Simulation summary

1. Mn2SSe in No. 156: PBEsol (remark: not the ground state) unit-cell volume (4 atoms) 91.91 Å³
2. Bi4AuDy2 in No. 115: r2SCAN+rVV10 unit cell volume (Z = 1) 196.3 Å³
3. MoAl2GaTe6 in No. 111: r2SCAN+rVV10 conventional cell volume (Z = 8) 2312 Å³
4. Li4OCl2 in No. 139: r2SCAN unit cell volume (14 atoms) 184.7 Å³
5. ZrSiO4 in Cmmm: revTPSS cell volume V (Z = 2) 125.1 Å³
6. BaSc2In2O in P4/mmm: r2SCAN unit-cell volume 143.1 Å³, number of formula units Z 1, volume per atom 23.85 Å³
7. HfTi2SrO6 in No. 123: r2SCAN unit cell volume (10 atoms) 114.9 Å³
8. 2H-MoSe2: vdW-DF3-opt2 unit cell volume 122.0 Å³, number of atoms in the cell 6
9. SnS2 in P42/nmc: rVV10 volume of the conventional unit cell (Z = 2) 157.8 Å³
10. TaAgS3 in No. 63: r2SCAN unit cell volume (Z = 4) 372.6 Å³
11. ReMoTe4 in No. 187: rev-vdW-DF2 unit-cell volume 153.3 Å³, number of formula units Z 1, volume per atom 25.55 Å³
12. beta-Cu2HgI4 in I-42m: PET-MAD-S 1.6 (machine-learned potential) cell volume (Z = 2) 463.8 Å³, volume per atom 33.13 Å³
13. Al2CS in No. 122: r2SCAN+rVV10 cell volume V 241.8 Å³, number of atoms in the cell 16, volume per atom 15.11 Å³
14. In2Ru2AcB in No. 123: r2SCAN conventional cell volume 116.5 Å³, number of atoms in the cell 6
15. ZrHfBa2O6 in No. 123: PBEsol unit cell volume (10 atoms) 144.4 Å³
16. 3R-WS2 in No. 160: r2SCAN+rVV10 unit cell volume (hexagonal axes) 162.5 Å³, number of atoms in the cell 9
17. PtS in Fm-3m: SOGGA unit cell volume (8 atoms) 121.2 Å³
18. GaLuO3 in No. 194: HSE06 unit cell volume (Z = 2) 119.7 Å³
19. SnHf2SiO8 in P2/m: HSE06 volume of the unit cell 134.8 Å³, number of atoms in the cell 12
20. NiNbTa in No. 65: MACE-MPA-0 (machine-learned potential) volume of the unit cell 188.6 Å³, number of atoms in the cell 12
21. CoRuMo2Ta4 in No. 166: PBEsol conventional cell volume (hexagonal axes) 372.7 Å³, number of atoms in the cell 24
22. ScC in No. 167: r2SCAN unit cell volume (hexagonal axes, 36 atoms) 463.7 Å³, volume per atom 12.88 Å³
23. NbMo4 in R-3m: HSE06 volume of the conventional unit cell (hexagonal axes, 15 atoms) 237.1 Å³
24. HgZnSTe in No. 156: Stillinger-Weber (force field) volume of the conventional unit cell 106.4 Å³, number of formula units Z 1